r2SCAN predicts that Pd₅ZnP (P4/mmm) has an electric field gradient (EFG) Vzz at zinc nuclei of -0.28 ×10²¹ V/m², an asymmetry parameter η of the Zn EFG tensor of 0.00, a magnitude of e²qQ/h at the Zn site of 0.829 MHz, a highest NQR transition frequency for Zn of 0.249 MHz, an electric field gradient (EFG) Vzz at phosphorus nuclei of 0.21 ×10²¹ V/m² and an asymmetry parameter η of the P EFG tensor of 0.00.
r2SCAN predicts that TaVGe₂ (C2/c) has a density of 9.97 g cm⁻³, an E_hull (compound itself excluded from the hull) of 29 meV/atom, a cohesive energy of 5.42 eV per atom and an electronic density of states at the Fermi level N(EF) of 0.45 per eV per atom.
r2SCAN predicts that Y₂CuGa (Fm3̄m) has a mean atoms-in-molecules (AIM) basin volume for Y of 16.9 Å^3, a mean atoms-in-molecules (AIM) basin volume for Cu of 24.4 Å^3 and a mean atoms-in-molecules (AIM) basin volume for Ga of 29.7 Å^3.
HSE06 gives Sr₃Rh₂O₉ (R3̄c) a theoretical band gap of 2.08 eV.